C15 Laves phase BaPd2 in Fd-3m | LDA | calculated Eg: 0.00 eV